First-principles data

We ran r2SCAN meta-GGA on SnIn7Ge7BO28 (space group P1, No. 1) and found that its unit cell volume (44 atoms) is 550.0 Å³. When GeClF3 (space group Cmc2_1, No. 36) is calculated with r2SCAN+D4, the unit cell volume (Z = 4) is 381.6 Å³. When W2TaNb (space group Cmm2, No. 35) is calculated with GGA-PBEsol, the unit cell volume is 132.2 Å³ and the number of formula units Z is 2. We ran r2SCAN meta-GGA on pyrite-type silicon diphosphide (space group Pa-3, No. 205) and found that its unit cell volume (12 atoms) is 187.6 Å³ and its volume per atom is 15.63 Å³. When STO (SrTiO3) (space group Amm2, No. 38) is calculated with SevenNet-l3i5 (machine-learned potential), the unit cell volume is 123.7 Å³, the number of atoms in the cell is 10 and the volume per atom is 12.37 Å³. We ran HSE06 hybrid DFT on Zr3N (space group P6_322, No. 182) and found that its unit cell volume (8 atoms) is 145.1 Å³. We ran r2SCAN meta-GGA on Al2CrTa3C2 (space group P3m1, No. 156) and found that its unit cell volume is 107.9 Å³ and its number of formula units Z is 1. We ran r2SCAN meta-GGA on Ca2InGa (space group P4/mmm) and found that its unit cell volume is 105.0 Å³, its number of atoms in the cell is 4 and its volume per atom is 26.24 Å³.